Simulation summary

Zr3NbN4 (space group Pmm2) was studied in r2SCAN+D3(BJ)-ATM, where its heat of formation equals -1.78 eV atom⁻¹.
Within PBEsol, Pd3In2S2 (space group R-3m) is found to have a heat of formation of -0.51 eV atom⁻¹.
Na2NiO3 (space group C2/m) was studied in RPA@r2SCAN (remark: doubtful: it includes the strain energy of another functional's geometry), where its heat of formation equals -1.34 eV atom⁻¹.
tetragonal PaCuPO (space group P4/nmm, tetragonal) was studied in r²SCAN, where its heat of formation equals -1.95 eV atom⁻¹.
Y2ScAl6 (space group P6/mmm) was studied in LDA (remark: doubtful: it includes the strain energy of another functional's geometry), where its heat of formation equals -0.50 eV atom⁻¹.
Within HSE06+D3, γ-antimony(III) oxide is found to have a heat of formation of -1.27 eV atom⁻¹. Experiment gives Sb4O6 (solid I) a formation enthalpy of -1417.1 kJ/mol (298 K).
Within r²SCAN, hexagonal Ta4Fe3 (space group P6/mmm, hexagonal) is found to have a heat of formation of -0.07 eV atom⁻¹.
cubic Laves phase Au2Pb was studied in r²SCAN, where its heat of formation equals -0.06 eV atom⁻¹. Experiment gives it a formation enthalpy of -1.2 kJ/mol (MgCu2 type (C15), 298 K).
monoclinic ordered Hf0.5Ti0.5Ag (space group P21/m, monoclinic) ((4+4) SL) was studied in PBEsol, where its heat of formation equals -0.11 eV atom⁻¹.
Within r2SCAN+U, Li2NiZrO4 (space group I-4m2) is found to have a heat of formation of -2.57 eV atom⁻¹.
hexagonal Hf4InSnC2 (space group P-6m2, hexagonal) was studied in r²SCAN, where its heat of formation equals -0.83 eV atom⁻¹.
Within PBEsol, monoclinic NaLi2Lu3S6 (space group C2/m, monoclinic) is found to have a heat of formation of -1.87 eV atom⁻¹.
Within r²SCAN, monoclinic Y13Co2 (space group C2/m, monoclinic) is found to have a heat of formation of 0.00 eV atom⁻¹.
half-Heusler ZrPtSn was studied in r²SCAN, where its heat of formation equals -1.15 eV atom⁻¹.
Fe2Ni7 (space group P-31m) was studied in r²SCAN, where its heat of formation equals -0.04 eV atom⁻¹.
Within r2SCAN+rVV10, Ca2La3Sb3 (space group P63/mcm) is found to have a heat of formation of -1.14 eV atom⁻¹.